DFT results

HSE06, intrinsic part, bands filled at 300 K gives KPtAg [Imma] a σSH (HSE06) of 30 ħ/e S/cm and a σSH (HSE06, spin ∥ spin current) of 18 ħ/e S/cm.